Q: What does PBEsol give for cubic calcium titanium oxide?
A: The conventional cell volume is 56.81 Å³ and the number of formula units Z is 1.

Q: What does PBEsol give for monoclinic V4TiZrSi12 (P2)?
A: The unit cell volume is 239.5 Å³ and the number of formula units Z is 1.

Q: What does r2SCAN+SOC give for monoclinic ThLaN2I (P21/m)?
A: The cell volume V (Z = 2) is 260.8 Å³.

Task: estimate the r2SCAN result for baddeleyite-type TaNO.
Answer: cell volume 128.6 Å³, number of atoms in the cell 12 and volume per atom 10.72 Å³

Task: estimate the r2SCAN result for cubic vanadium dichloride (VCl2) (Fm-3m).
Answer: unit cell volume (12 atoms) 241.4 Å³

Task: estimate the PBEsol result for rhombohedral In7P2Sb5 (R3m).
Answer: unit cell volume (hexagonal axes) 1339 Å³ and number of atoms in the cell 42

Q: What does PBEsol give for cubic CoAgCs2F6 (Fm-3m)?
A: The conventional cell volume (40 atoms) is 656.9 Å³ and the volume per atom is 16.42 Å³.

Task: estimate the PBE result for rhombohedral K2AlBZrO6 (R3m).
Answer: unit-cell volume (hexagonal axes, Z = 3) 481.6 Å³ and volume per atom 14.59 Å³